When Cs5TlI6 in C2/m is calculated with r²SCAN+rVV10, the unit cell volume is 1290 Å³ and the number of formula units Z is 2.
We ran r2SCAN on hexagonal Ga3 Ir1 in #194 and found that its unit-cell volume is 126.9 Å³ and its number of atoms in the cell is 8.
When zinc-blende ZnS in F-43m is calculated with MACE-MPA-0 (machine-learned potential), the unit cell volume (8 atoms) is 161.7 Å³.
We ran r2SCAN on rhombohedral Rh5 Sn6 Ti4 in #166 and found that its conventional cell volume (hexagonal axes) is 882.9 Å³ and its number of formula units Z is 3.
We ran r2SCAN on tetragonal Ba1 Pt1 Sn1 Zn2 in #107 and found that its volume of the conventional unit cell is 232.3 Å³, its number of atoms in the cell is 10 and its volume per atom is 23.23 Å³.
We ran PET-OMat-S (machine-learned potential) on cubic Al1 Ni1 Ru1 Ta1 in #216 and found that its unit cell volume is 228.3 Å³ and its number of atoms in the cell is 16.
When rhombohedral Li1 Rb2 S6 Sc3 in #166 is calculated with r²SCAN+rVV10, the unit-cell volume (hexagonal axes) is 788.8 Å³ and the number of atoms in the cell is 36.
We ran revTPSS on ThSi2-type BaGe<sub>2</sub> and found that its volume of the conventional unit cell (12 atoms) is 330.4 Å³.
We ran PBE+D3 on In1 N1 and found that its volume of the unit cell is 64.18 Å³, its number of formula units Z is 2 and its volume per atom is 16.04 Å³.
When Te11Se in C2 is calculated with r²SCAN+D3(BJ)-ATM, the volume of the unit cell (24 atoms) is 819.6 Å³.
When rhombohedral In1 Ni2 O6 Ru1 in #146 is calculated with r²SCAN+U, the unit cell volume (hexagonal axes, 30 atoms) is 322.8 Å³.
When red lead (Pb<sub>3</sub>O<sub>4</sub>) is calculated with optB86b-vdW, the volume of the conventional unit cell (28 atoms) is 528.1 Å³.
When monoclinic C2 Nb2 Zr1 in #15 is calculated with PBEsol, the unit-cell volume is 271.0 Å³ and the number of formula units Z is 4.
When orthorhombic Co5 Sc1 Zn7 in #44 is calculated with r2SCAN, the cell volume (26 atoms) is 348.1 Å³ and the volume per atom is 13.39 Å³.
We ran BKS (force field) on alpha-cristobalite SiO<sub>2</sub> and found that its conventional cell volume is 158.1 Å³ and its number of formula units Z is 4.
We ran HSE06 on AlB2-type TiB<sub>2</sub> and found that its unit cell volume (Z = 1) is 25.20 Å³.
When orthorhombic Al2 Cu2 Ir1 Pt1 in #42 is calculated with PBEsol, the volume of the conventional unit cell (Z = 4) is 338.7 Å³.
When SrCuSi in P63/mmc is calculated with HISS, the unit-cell volume is 137.4 Å³ and the number of formula units Z is 2.
We ran r2SCAN on cubic Cu4 Nb1 Pt1 in #216 and found that its cell volume is 308.8 Å³ and its number of formula units Z is 4.
We ran PBE+U on monoclinic Ba3 Cr1 O9 Ta2 in #12 and found that its unit cell volume (30 atoms) is 429.9 Å³ and its volume per atom is 14.33 Å³.
We ran PBEsol on Mg3SiO in Pm-3m and found that its cell volume V is 73.32 Å³ and its number of atoms in the cell is 5.
When orthorhombic Ge1 Ni1 O4 in #62 is calculated with r²SCAN+rVV10, the volume of the unit cell is 220.1 Å³ and the number of formula units Z is 4.
We ran PBE on ThTe in Fm-3m and found that its volume of the conventional unit cell is 251.9 Å³ and its number of formula units Z is 4.
We ran PBEsol on In2GaTe3 in C2/m and found that its conventional cell volume is 664.5 Å³ and its number of formula units Z is 4.
When monoclinic Au2 Cs3 K1 P2 in #6 is calculated with PBEsol, the cell volume V is 256.5 Å³ and the number of atoms in the cell is 8.
When Ca3Ga2P4 in Pnnm is calculated with r2SCAN, the unit cell volume is 397.3 Å³ and the number of formula units Z is 2.
We ran r2SCAN on LiLa4AlO8 in Cmmm and found that its unit cell volume is 362.6 Å³, its number of formula units Z is 2 and its volume per atom is 12.95 Å³.
When rhombohedral Ca1 O6 Sc2 Zr1 in #148 is calculated with HISS, the cell volume V (hexagonal axes) is 399.1 Å³, the number of atoms in the cell is 30 and the volume per atom is 13.30 Å³.
When tetragonal Al3 Ge1 La1 in #107 is calculated with PBEsol, the unit cell volume is 202.8 Å³, the number of atoms in the cell is 10 and the volume per atom is 20.28 Å³.
When monoclinic Cd5 S2 Se4 Sn1 in #12 is calculated with r2SCAN, the volume of the conventional unit cell (Z = 2) is 548.7 Å³ and the volume per atom is 22.86 Å³.
When HP2O2F3 in P-1 is calculated with r²SCAN+D4, the cell volume V (Z = 2) is 232.6 Å³.
We ran PET-OMat-S (machine-learned potential) on Hf3GeO8 in P-4m2 and found that its conventional cell volume (Z = 1) is 133.5 Å³ and its volume per atom is 11.13 Å³.